DFT results

## Ag4In4WO4(SeO4)7 (Cm)
DFT-r2SCAN results
total spin moment: 0.00 μB/formula unit

## Rb2CoF6 (Fm-3m)
r²SCAN+U results
net moment per formula unit: 1.00 μB

## W3SeS5 (Cc)
r²SCAN+rVV10 results
total spin moment: 0.00 μB/formula unit

## NaBiC2O6 (R32, no. 155)
DFT-HSE06 results
magnetic moment: 0.00 μB/formula unit

## Co2CeRbCl8 (R-3, no. 148)
r²SCAN+U+rVV10 results
total magnetic moment: 7.00 μB per formula unit

## PtZr2Sb4 (Pbam, no. 55)
r²SCAN+rVV10 results
magnetic moment per formula unit: 0.00 μB

## ZrTaFe2 (P4/mmm)
DFT-r2SCAN results
remark: other calculations of this phase find no net moment
total spin moment: 1.29 μB per formula unit

## ThCr2Si2-type Co2BaAs2
AM05 results
remark: other calculations of this phase find no net moment
net moment: 1.03 μB/formula unit

## Mg3Ca2Li (P63/mmc, no. 194)
DFT-r2SCAN results
net moment: 0.00 μB/formula unit

## Ca2PI (R-3m, no. 166)
DFT-r2SCAN results
magnetic moment: 0.00 μB per formula unit

## Fe2B3 (Cmcm, no. 63)
DFT-PBEsol results
remark: other calculations of this phase find no net moment
magnetic moment per formula unit: 2.12 μB

## Hf4Si3As5 (P-42m, no. 111)
DFT-r2SCAN results
magnetic moment per formula unit: 0.00 μB

## Co3Nb4O12F2 (R-3m)
PBE+U results
remark: another spin order may be lower
net magnetic moment: 3.00 μB/formula unit

## OsLa2Ca3 (P4/mmm, no. 123)
DFT-r2SCAN results
total spin moment: 0.29 μB per formula unit

## shandite-type Sn2Co3S2
r²SCAN+D4 results
total magnetic moment: 1.00 μB/formula unit

## C15 GdFe2 (Fd-3m)
DFT-r2SCAN results
total magnetic moment: 3.36 μB per formula unit

## MnRbO2 (P-4, no. 81)
DFT-r2SCAN results
total spin moment: 1.0 μB/formula unit

## Eu2BN2Br (R-3m)
DFT-r2SCAN results
total magnetic moment per formula unit: 14.00 μB

## As2TeSe2 (Pmn21, no. 31)
DFT-r2SCAN results
total magnetic moment: 0.00 μB/formula unit

## EuKGeS4 (P21, no. 4)
r²SCAN+D3 results
magnetic moment: 6.00 μB/formula unit

## NiW2B2 (P4/mbm, no. 127)
DFT-r2SCAN results
net magnetic moment: 0.00 μB per formula unit

## HgCsSb (P63/mmc, no. 194)
HSEsol results
magnetic moment: 0.00 μB per formula unit

## TaNbO2N2 (C2/m)
DFT-r2SCAN results
total magnetic moment: 0.00 μB per formula unit

## Li2TiP2 (P-3m1)
DFT-r2SCAN results
magnetic moment: 0.00 μB/formula unit